{"compound": "cubic Zn4MoZr", "space_group": "#216", "method": "DFT-r2SCAN", "CIELAB lightness L*": 77, "CIELAB a*": 1, "CIELAB b*": 0.00, "chroma in the CIE L*a*b* colour space": 1}
{"compound": "Fr3Bi", "system": "(110) film, about 10 Å thick, with Li for the outermost Fr", "method": "DFT-HSE06", "calculated bandgap energy [eV]": 0.0}
{"compound": "tetragonal AgNi3Fe2", "space_group": "#123", "method": "DFT-r2SCAN", "remark": "doubtful: it relaxed to a cell whose proportions differ from the given one's by over 8%", "C13 [GPa]": 157.9, "C33 [GPa]": 199.6, "C44 [GPa]": 86.80, "maximum local spin moment [Bohr magnetons]": 3.137, "Voigt-Reuss-Hill Poisson ratio ν_VRH": 0.357, "isotropic aggregate VP [km s⁻¹]": 5.063}
{"compound": "ordered Hf0.5Zr0.5O2", "space_group": "#115", "system": "neutral oxygen vacancy defect (VO), Wyckoff site 2g, x = 0, y = 0.5, z = 0.7, oxygen-rich environment", "method": "DFT-r2SCAN", "formation energy before geometry optimization [eV]": 6.47, "change in net magnetisation [Bohr magnetons]": 0.0}
{"compound": "V5Ag7", "space_group": "C2/m", "method": "DFT-PBEsol", "calculated density [g/cm3]": 9.053, "mean nearest-neighbour (NN) spacing [angstrom]": 2.614, "lattice constant a [angstrom]": 9.715, "b [angstrom]": 2.856, "c [angstrom]": 13.77, "conventional unit-cell parameter β [deg]": 104.1}
{"compound": "cubic Na3TeF", "space_group": "#221", "method": "WC", "remark": "without LO-TO splitting", "top zone-centre optical mode [1/cm]": 241}
{"compound": "orthorhombic CrSc3B7", "space_group": "#63", "method": "DFT-r2SCAN", "elastic stiffness constant C11 [GPa]": 422, "elastic stiffness constant C12 [GPa]": 75.1, "elastic stiffness constant C13 [GPa]": 63.0, "elastic stiffness constant C22 [GPa]": 378, "elastic stiffness constant C23 [GPa]": 93.0, "elastic stiffness constant C33 [GPa]": 474}
{"compound": "GaSnO3(NO)", "space_group": "Pc", "method": "r2SCAN+rVV10", "volume per atom [A^3/atom]": 12}
{"compound": "C22H44N2O4", "space_group": "P-1", "method": "r2SCAN+rVV10", "Pugh's ratio B/G": 2.36, "longitudinal elastic wave velocity (vl) [km s⁻¹]": 4.36, "shear sound velocity [km s⁻¹]": 2.27, "average sound speed v_avg [km s⁻¹]": 2.54, "θ_Debye [K]": 385, "theoretical minimum κL [W/(m K)]": 1.3}
{"compound": "hexagonal RuZr3Sc3Te2", "space_group": "#189", "method": "DFT-r2SCAN", "real relative permittivity (n² − k²) at 633 nm": -2.6, "imaginary part of the dielectric function at 633 nm": 20}
{"compound": "Zr6NiAl2", "space_group": "P-62m", "system": "(11-20) surface, ending in Zr over 2 Zr and, on the other side, ending in 2 Zr over NiAl2", "method": "DFT-r2SCAN", "mean surface excess energy per unit area [J m⁻²]": 1.82, "average of the principal surface stresses (mean of both faces, tension positive) [N/m]": 1.2}
{"compound": "(110) tetragonal BiAgF4 surface", "space_group": "#141", "system": "terminated by 2 F over AgBi", "method": "DFT-r2SCAN", "mean of the two principal surface stresses (tension positive) [N/m]": 0.2}
{"compound": "orthorhombic Ni4La3Si4", "space_group": "#71", "method": "DFT-r2SCAN", "formation enthalpy [eV per atom]": -0.8}
{"compound": "rhombohedral Ga2ZnRuSc4", "space_group": "#166", "method": "DFT-r2SCAN", "DOS at the Fermi level [per eV per atom]": 0.44}
{"compound": "CsMgBr3", "space_group": "P63/mmc", "system": "(11-20) surface, ending in Br over CsMgBr", "method": "r2SCAN+rVV10", "specific surface energy [J m⁻²]": 0.2}
{"compound": "orthorhombic Zn9Ni4Ti11", "space_group": "#65", "method": "DFT-r2SCAN", "DOS at the Fermi level [per eV per atom]": 0.61}
{"compound": "Zr2FeRu", "space_group": "Fm-3m", "method": "DFT-r2SCAN", "remark": "metallic, and in good metals electrons carry most of the heat", "Pugh's ratio B/G": 2.45, "longitudinal elastic wave velocity (vl) [km s⁻¹]": 5.45, "shear sound velocity [km s⁻¹]": 2.81, "average sound speed v_avg [km s⁻¹]": 3.14, "θ_Debye [K]": 365, "theoretical minimum κL [W/(m K)]": 0.94}
{"compound": "monoclinic InAg5F8", "space_group": "#12", "system": "conduction electrons", "method": "r2SCAN + SOC", "remark": "The undoped crystal's own electrons and holes change the coefficient by 10 μV/K or more up to 10¹⁸ per cm³ at 900 K, and the second set's often at heavier doping and lower temperature too. Those values hang on the gap, and on giving electrons and holes the same relaxation time. r2SCAN usually makes a gap too narrow. HSE06 gives these bands a gap of 2.23 eV", "Seebeck coefficient (1e+18 cm⁻³ doping, 300 K) [uV/K]": -403, "Seebeck coefficient (1e+19 cm⁻³ doping, 300 K) [uV/K]": -212, "Seebeck coefficient (1e+20 cm⁻³ doping, 300 K) [uV/K]": -67}
{"compound": "monoclinic FeSc4Sb", "space_group": "#15", "system": "121Sb Mössbauer spectrum", "method": "DFT-r2SCAN", "Sb isomer shift relative to InSb [mm/s]": 1.57, "Sb quadrupole coupling constant [mm/s]": -4.81, "antimony electric field gradient (Vzz) [×10²¹ V/m²]": 11.0, "electric field gradient asymmetry η at the antimony nucleus": 0.30}
{"compound": "rhombohedral AlB4P5", "space_group": "#160", "method": "DFT-PBEsol", "lowest ω_opt(Γ) (< 0 if imaginary) [1/cm]": 89.51}
{"compound": "tetragonal InZrRh2", "space_group": "#139", "method": "DFT-r2SCAN", "resistivity at 300 K with current parallel to a [uOhm cm]": 59, "c-axis resistivity at 300 K [uOhm cm]": 5.6}
{"compound": "monoclinic V3IBr7", "space_group": "#8", "method": "DFT-HSE06", "calculated Eg^dir [eV]": 1.24, "calculated electronic band gap Eg with SOC included [eV]": 1.21}
{"compound": "VFe2Cu", "space_group": "I-4m2", "method": "DFT-r2SCAN", "remark": "doubtful", "calculated density [g/cm3]": 7.755, "mean nearest-neighbour (NN) spacing [angstrom]": 2.503, "lattice constant a [angstrom]": 3.540, "c [angstrom]": 7.730, "average of the 12 shortest interatomic distances from the Fe site [angstrom]": 2.581}
{"compound": "Na3La2CeS6", "space_group": "C2/m", "method": "r2SCAN+rVV10 shifted to the HSE06 gap", "lowest photon energy with direct absorption coefficient α_dir ≥ 1 μm⁻¹ [eV]": 3.05, "calculated blueshift of the absorption onset from the bandgap [eV]": 0.14, "lowest photon energy with direct absorption coefficient α_dir ≥ 10 μm⁻¹ [eV]": 5.34, "direct optical absorption coefficient α at λ = 589 nm [per μm]": 0.00, "ideal solar conversion efficiency of a 0.5 micron thick PV cell without phonon-assisted absorption [%]": 3.2}
{"compound": "monoclinic C4H6CoO6", "space_group": "#14", "method": "r2SCAN+U+rVV10 and HSE06", "ν of the strongest IR band [1/cm]": 3163, "integrated intensity of the strongest infrared absorption band [km/mol]": 4532, "ΣI_IR [km/mol]": 10617, "maximum polar-mode LO frequency ωLO [1/cm]": 3260}
{"compound": "L12 PtNi3", "space_group": "Pm-3m", "method": "DFT-PBEsol", "volume per atom [A^3/atom]": 12}
{"compound": "stannite-type CdCu2GeTe4", "system": "copper antisite on the cadmium site (CuCd)", "method": "DD-RSH-CAM", "ε(0/-) − Ev [eV]": 0.04, "Ec − ε(0/-) [eV]": 0.77}
{"compound": "La3Cu4Sb4O2", "space_group": "I4/mmm", "method": "DFT-r2SCAN", "volume per atom [A^3/atom]": 21}
{"compound": "tetragonal Nd3CaTe4", "space_group": "#139", "method": "r2SCAN, from the optical spectrum", "plasma frequency of the conduction electrons [eV]": 4.28}
{"compound": "AgAuIn2O4", "space_group": "P-6m2", "method": "r2SCAN + SOC", "remark": "The undoped crystal's own electrons and holes change the coefficient by 10 μV/K or more up to 10²⁰ per cm³ at 300 K, up to 10²¹ at 600 K and up to 10²¹ at 900 K, and the second set's often at heavier doping and lower temperature too. Those values hang on the overlap, and on giving electrons and holes the same relaxation time. r2SCAN can close a real gap. HSE06 gives these bands a gap of 0.59 eV", "intrinsic Saa(300 K) [uV/K]": 104, "intrinsic Saa(600 K) [uV/K]": 78, "intrinsic Saa(900 K) [uV/K]": 59, "undoped c-axis Seebeck coefficient at 300 K [uV/K]": -72, "undoped c-axis Seebeck coefficient at 600 K [uV/K]": -92, "undoped c-axis Seebeck coefficient at 900 K [uV/K]": -90}
{"compound": "tetragonal MoZrN", "space_group": "#129", "method": "DFT-r2SCAN", "remark": "without LO-TO splitting", "top zone-centre optical mode [1/cm]": 558}
{"compound": "Ca2AgRh3O8", "space_group": "R3m", "method": "DFT-r2SCAN", "maximum spin moment within an atomic sphere [Bohr magnetons]": 0.31}